Q: What does r²SCAN give for LaAlSiO5 [C2/c]?
A: The unit-cell volume is 366.3 Å³ and the number of atoms in the cell is 32.

Q: What does r²SCAN give for ZrRhCuIn [F-43m]?
A: The unit-cell volume (16 atoms) is 268.9 Å³.

Q: What does HSEsol give for TiW5Si4 [P4/mmm]?
A: The unit cell volume (Z = 1) is 141.6 Å³.

Q: What does r²SCAN+rVV10 give for KDyMnSe3 [Cmcm]?
A: The conventional cell volume (24 atoms) is 651.4 Å³.

Q: What does GGA-PBEsol give for CrRh2S4 [Fd-3m, No. 227]?
A: The unit cell volume (56 atoms) is 929.0 Å³.

Task: estimate the PET-OMAD-S (machine-learned potential) result for ordered Cd0.8Zn0.2Se [I-4m2, No. 119].
Answer: volume of the unit cell 538.2 Å³ and number of atoms in the cell 20

Q: What does GGA-PBEsol give for LaIr2GeSi [I4mm]?
A: The conventional cell volume is 177.5 Å³ and the number of formula units Z is 2.

Q: What does PET-OMat-S (machine-learned potential) give for MnGe [P6/mmm, No. 191]?
A: The conventional cell volume is 90.25 Å³ and the number of atoms in the cell is 6.

Q: What does r²SCAN give for LiAsTe2 [R-3, No. 148]?
A: The unit-cell volume (hexagonal axes) is 2184 Å³ and the number of atoms in the cell is 72.

Q: What does r²SCAN+SOC give for MoTaNbAl9 [Fmm2]?
A: The volume of the conventional unit cell (Z = 4) is 739.9 Å³.

Q: What does MACE-MPA-0 (machine-learned potential) give for matlockite-type BaFBr [P4/nmm, No. 129]?
A: The cell volume is 159.4 Å³ and the number of formula units Z is 2.

Q: What does GGA-PBEsol give for Cu2Ag6In [Immm]?
A: The unit cell volume (Z = 2) is 288.4 Å³.

Q: What does GGA-PBE give for GeMo3C3Sn [P3m1, No. 156]?
A: The unit-cell volume (Z = 1) is 126.2 Å³ and the volume per atom is 15.77 Å³.

Task: estimate the r²SCAN result for Ge3N4 [Pnma, No. 62].
Answer: conventional cell volume 330.1 Å³ and number of formula units Z 4

Task: estimate the OFR2 result for rock-salt TaC.
Answer: conventional cell volume 88.77 Å³, number of formula units Z 4 and volume per atom 11.10 Å³

Q: What does r²SCAN give for Cs2RbAsF6 [Fm-3m, No. 225]?
A: The cell volume V is 838.7 Å³ and the number of formula units Z is 4.

Task: estimate the r²SCAN result for TlIrIO6 [P312, No. 149].
Answer: cell volume 146.9 Å³ and number of atoms in the cell 9

Task: estimate the r²SCAN result for MnZn3Te2Se2 [Cmm2] (remark: not the ground state).
Answer: conventional cell volume (Z = 2) 417.4 Å³

Q: What does WC give for Ni3Ag3Sn2 [P-4m2, No. 115]?
A: The conventional cell volume (Z = 1) is 123.5 Å³.

Task: estimate the PET-OMat-S (machine-learned potential) result for CdSi [Cmcm].
Answer: unit cell volume 182.9 Å³ and number of formula units Z 4

Task: estimate the MS2 result for L12 Mg3Sn.
Answer: unit cell volume (Z = 1) 88.34 Å³

Q: What does LDA give for zinc-blende GaP [F-43m, No. 216]?
A: The volume of the unit cell is 160.6 Å³ and the number of atoms in the cell is 8.

Q: What does rigid-ion Morse (force field) give for cubic CaSnO3?
A: The cell volume (5 atoms) is 64.70 Å³ and the volume per atom is 12.94 Å³.

Q: What does PET-OMat-S (machine-learned potential) give for monoclinic wolframite-type CuWO4 [P2/c] (remark: not the ground state)?
A: The cell volume is 137.4 Å³ and the number of formula units Z is 2.

Task: estimate the rVV10 result for PoBiBr [P3m1, No. 156].
Answer: unit cell volume 109.6 Å³ and number of atoms in the cell 3

Q: What does r²SCAN give for ordered CdS0.2Se0.8 [I4/mmm, No. 139]?
A: The unit cell volume (20 atoms) is 449.1 Å³.

Task: estimate the rev-vdW-DF2 result for TiNH [F-43m, No. 216].
Answer: cell volume V 101.2 Å³ and number of formula units Z 4

Task: estimate the HSE12s result for Sr2Ag2Al [Immm].
Answer: unit cell volume 280.7 Å³, number of atoms in the cell 10 and volume per atom 28.07 Å³

Task: estimate the r²SCAN+D4 result for (POCl3)(P4O9) [R3m, No. 160].
Answer: cell volume (hexagonal axes, Z = 3) 949.3 Å³ and volume per atom 17.58 Å³

Task: estimate the PET-OMAD-S (machine-learned potential) result for ordered Sb0.5PAs0.5Ga [Imm2, No. 44].
Answer: cell volume V 266.8 Å³, number of atoms in the cell 12 and volume per atom 22.23 Å³

Task: estimate the r²SCAN result for CdSiBi2 [I-42d, No. 122].
Answer: unit cell volume 538.3 Å³ and number of atoms in the cell 16

Q: What does PBE+U give for Ca4Co6O13 [Fmm2, No. 42]?
A: The cell volume is 1482 Å³ and the number of atoms in the cell is 92.